Compound; Space group; Functional; Result
Ba4PtP; P2/m; PET-OMat-S (machine-learned potential); "cell volume V 296.5 Å³; number of formula units Z 1"
La5LuBi2O6; Cm; hybrid DFT (HSE06); cell volume V (28 atoms) 608.9 Å³
Pd4Cu; Fmmm; DFT-PBEsol; cell volume V (20 atoms) 278.8 Å³
Fe3Ni4Hg; Pmmm; PET-OMat-S (machine-learned potential); "cell volume V (8 atoms) 98.86 Å³; volume per atom 12.36 Å³"
Ga5N2P2Sb; R3m; hybrid DFT (HSE06); cell volume V (hexagonal axes, 30 atoms) 541.2 Å³
Sn5ZnSe6; R3; PET-MAD-S 1.6 (machine-learned potential); cell volume V (hexagonal axes, 36 atoms) 1153 Å³
Li2IrIn; F-43m; rSCAN; "cell volume V 246.5 Å³; number of atoms in the cell 16; volume per atom 15.40 Å³"
V5MnCo4; P4/mmm; DFT-PBEsol; cell volume V (Z = 1) 116.1 Å³
CaZn2Sn2; Fmmm; SG4; "cell volume V 456.6 Å³; number of formula units Z 4"
PtCu3; R-3m; EAM (force field); cell volume V (hexagonal axes, 12 atoms) 148.1 Å³
TiMoCo8Al2; P3m1; SevenNet-l3i5 (machine-learned potential); cell volume V (Z = 1) 145.7 Å³
ZrHfZn4; F-43m; r2SCAN+rVV10; cell volume V (24 atoms) 386.3 Å³
Ti2MoRu; Fm-3m; WC; "cell volume V (16 atoms) 236.9 Å³; volume per atom 14.81 Å³"
HfTiZnIn; P4mm; DFT-PBEsol; cell volume V (4 atoms) 71.42 Å³
Pt5PbSi; P4/mmm; DFT-PBEsol; cell volume V (Z = 1) 113.3 Å³
YSeCl; Pmmn; rev-vdW-DF2; cell volume V (6 atoms) 170.8 Å³
Au7Cu3; C2; PET-OMat-S (machine-learned potential); "cell volume V 326.9 Å³; number of formula units Z 2"
TaNbW10; P-1; SevenNet-0 (machine-learned potential); "cell volume V 197.4 Å³; number of atoms in the cell 12"
Ti6AgGe; P-6m2; r2SCAN+SOC; cell volume V (Z = 1) 131.4 Å³
SnBr2 (stannous bromide); P-3m1; r2SCAN+rVV10; "cell volume V (3 atoms) 101.3 Å³; volume per atom 33.76 Å³"
Ca2SnO4 (dicalcium stannate); Pbam; PET-OMat-S (machine-learned potential); "cell volume V 188.8 Å³; number of atoms in the cell 14"
TaV7N8; Fmm2; PET-OMat-S (machine-learned potential); cell volume V (Z = 4) 571.8 Å³
Hg3ZnSTe3; R3m; MACE-MPA-0 (machine-learned potential); cell volume V (hexagonal axes, 24 atoms) 786.5 Å³
SrYAgSTe2; Cmcm; DFT-PBEsol; "cell volume V 638.5 Å³; number of atoms in the cell 24"